Simulation summary

compound & space group & theory & result \\
\hline
MnRh4Ir & Cmmm, orthorhombic & DFT (r2SCAN) & convex hull distance ΔE_hull 14 meV atom⁻¹; cohesion energy 5.51 eV atom⁻¹; DOS at EF 0.95 per eV per atom; unrenormalised electronic heat capacity coefficient 13.44 mJ/(mol K²); mass density 13.27 g cm⁻³; formation energy E_f calculated with spin–orbit coupling (SOC) -0.160 eV atom⁻¹ \\
La2Co9Al & Cmmm, orthorhombic & DFT (r2SCAN) & convex hull distance ΔE_hull 84 meV atom⁻¹; cohesion energy 4.53 eV atom⁻¹; DOS at EF 0.78 per eV per atom; unrenormalised electronic heat capacity coefficient 22.1 mJ/(mol K²); mass density 7.66 g cm⁻³ \\
YHfPt4Si2 & Amm2, orthorhombic & DFT (r2SCAN) & convex hull distance ΔE_hull 29 meV atom⁻¹; cohesion energy 6.47 eV atom⁻¹; DOS at EF 0.28 per eV per atom; unrenormalised electronic heat capacity coefficient 5.20 mJ/(mol K²); mass density 13.85 g cm⁻³; formation energy E_f calculated with spin–orbit coupling (SOC) -1.136 eV atom⁻¹ \\
ZnGa6Al & Amm2, orthorhombic & DFT (r2SCAN) & convex hull distance ΔE_hull 84 meV atom⁻¹; cohesion energy 2.68 eV atom⁻¹; DOS at EF 0.30 per eV per atom; unrenormalised electronic heat capacity coefficient 5.68 mJ/(mol K²); mass density 6.04 g cm⁻³ \\
Ti2NbCuAl4 & Pmmm, orthorhombic & DFT-PBEsol & lowest optical-branch frequency at the BZ center (negative for an imaginary mode) 122.9 cm-1; average linear CTE at 300 K 9.985 10⁻⁶/K; mode-averaged Grüneisen parameter at T = 300 K 1.567; Cp (300 K) 183.52 J/(mol K); entropy at 298.15 K 205.28 J/(mol K) \\
BaGa2SiSe6 & P1 & r2SCAN+rVV10 & molar heat capacity at constant volume at 50 K 96 J/(mol K); molar heat capacity at constant volume at 100 K 163 J/(mol K); molar heat capacity at constant volume at 200 K 215 J/(mol K); molar heat capacity at constant volume at 298 K 232 J/(mol K); molar heat capacity at constant volume at 600 K 245 J/(mol K); molar heat capacity at constant volume at 1000 K 248 J/(mol K) \\
Rb2CoBr5 & Pmmm & r2SCAN+U+rVV10 & convex hull distance ΔE_hull 87 meV atom⁻¹; DOS at EF 0.26 per eV per atom; unrenormalised electronic heat capacity coefficient 4.96 mJ/(mol K²); mass density 3.96 g cm⁻³ \\
ZrWB2 & Amm2, orthorhombic & DFT (r2SCAN) & convex hull distance ΔE_hull 145 meV atom⁻¹; cohesion energy 7.16 eV atom⁻¹; DOS at EF 0.18 per eV per atom; unrenormalised electronic heat capacity coefficient 1.68 mJ/(mol K²); mass density 10.53 g cm⁻³; formation energy E_f calculated with spin–orbit coupling (SOC) -0.642 eV atom⁻¹ \\
Ti2CrSi2 & P4/mbm, tetragonal & DFT (r2SCAN) & convex hull distance ΔE_hull 46 meV atom⁻¹; cohesion energy 5.05 eV atom⁻¹; DOS at EF 0.44 per eV per atom; unrenormalised electronic heat capacity coefficient 5.20 mJ/(mol K²); mass density 4.75 g cm⁻³ \\
La2YTa2NbO12 & C2/c, monoclinic & a learned potential, harmonic, on a structure that the potential relaxed and DFT didn't & upper-to-lower edge frequency ratio of the lowest phonon band gap (machine-learning potential, 1 if no gap) 1.02; ZPE (MLIP) 66.8 meV atom⁻¹; harmonic lattice entropy at 298 K from ML force field phonons 358 J/(mol K) \\
ZrTcSb & I4/mmm, tetragonal & DFT (r2SCAN) & convex hull distance ΔE_hull 0.0 meV atom⁻¹; cohesion energy 5.38 eV atom⁻¹; DOS at EF 0.69 per eV per atom; unrenormalised electronic heat capacity coefficient 4.86 mJ/(mol K²); mass density 8.40 g cm⁻³; formation energy E_f calculated with spin–orbit coupling (SOC) -0.546 eV atom⁻¹ \\
MnSc2ZrS6 & R3, rhombohedral & DFT (r2SCAN) & lattice vibrational entropy at 50 K 21 J/(mol K); lattice vibrational entropy at 100 K 82 J/(mol K); lattice vibrational entropy at 200 K 200 J/(mol K); lattice vibrational entropy at 298 K 287 J/(mol K); lattice vibrational entropy at 600 K 453 J/(mol K); lattice vibrational entropy at 1000 K 578 J/(mol K) \\
MgZnGa14 & Cmmm, orthorhombic & DFT (r2SCAN) & convex hull distance ΔE_hull 126 meV atom⁻¹; cohesion energy 2.59 eV atom⁻¹; DOS at EF 0.36 per eV per atom; unrenormalised electronic heat capacity coefficient 13.4 mJ/(mol K²); mass density 6.27 g cm⁻³ \\
BiGa3(BO3)4 & R32, rhombohedral & DFT (r2SCAN) & molar heat capacity at constant volume at 50 K 38 J/(mol K); molar heat capacity at constant volume at 100 K 116 J/(mol K); molar heat capacity at constant volume at 200 K 240 J/(mol K); molar heat capacity at constant volume at 298 K 314 J/(mol K); molar heat capacity at constant volume at 600 K 422 J/(mol K); molar heat capacity at constant volume at 1000 K 466 J/(mol K) \\
Hf2V3Cr & R-3m, rhombohedral & DFT (r2SCAN) & convex hull distance ΔE_hull 10 meV atom⁻¹; cohesion energy 5.03 eV atom⁻¹; DOS at EF 1.38 per eV per atom; unrenormalised electronic heat capacity coefficient 19.50 mJ/(mol K²); mass density 9.46 g cm⁻³; formation energy E_f calculated with spin–orbit coupling (SOC) 0.004 eV atom⁻¹ \\
YPa2O6 & Immm, orthorhombic & DFT (r2SCAN) & convex hull distance ΔE_hull 0.0 meV atom⁻¹; cohesion energy 7.74 eV atom⁻¹; DOS at EF 0.34 per eV per atom; unrenormalised electronic heat capacity coefficient 7.20 mJ/(mol K²); mass density 9.07 g cm⁻³; formation energy E_f calculated with spin–orbit coupling (SOC) -3.990 eV atom⁻¹ \\